Within PBEsol, rhombohedral Na₂TaNbO₆ in R3, #146 is found to have a cell volume V (hexagonal axes, 30 atoms) of 356.7 Å³.
Ta5W4Mo in P4/mmm was studied in HSE06, where its cell volume equals 166.9 Å³ and its number of formula units Z equals 1.
trigonal Pb₃Se₂Te in P3̄m1, #164 was studied in PW91, where its conventional cell volume (6 atoms) equals 189.8 Å³.
Within HISS, tetragonal YIn₄As₅ in I4̄m2, #119 is found to have a conventional cell volume (Z = 2) of 581.2 Å³.
SrAl2O4 in Fd-3m was studied in r2SCAN, where its unit cell volume (56 atoms) equals 649.0 Å³ and its volume per atom equals 11.59 Å³.
Within r2SCAN, hexagonal Tc₃N in P6̄m2, #187 is found to have a volume of the conventional unit cell (Z = 1) of 47.84 Å³.
Within r2SCAN, cubic VMo in Fd3̄m, #227 is found to have a volume of the conventional unit cell (Z = 8) of 230.1 Å³.
Within PBEsol, orthorhombic In₄PSb₃ in I222, #23 is found to have a unit-cell volume of 401.5 Å³, a number of formula units Z of 2 and a volume per atom of 25.10 Å³.